First-principles data

compound & symmetry & case & functional & remark & lowest plasmon energy for the most conductive or the average polarisation [eV] \\
\hline
α-Pt$_2$Si & - & - & r2SCAN, for the best-conducting or the mean polarisation & - & 22.34 \\
Na4AuHg & I422 & wavelength: 633, thickness: 10 & PBEsol, for the best-conducting or the mean polarisation & - & 7.05 \\
Au$_2$Ra & P6/mmm, #191 & - & r2SCAN, for the best-conducting or the mean polarisation & - & 7.07 \\
Sn$_2$Cd$_7$Li$_{11}$As$_8$ & P-4m2, #115 & - & r2SCAN+rVV10, for the best-conducting or the mean polarisation & above a zero of ε1 at 1.29 eV that is too damped to count & 12.39 \\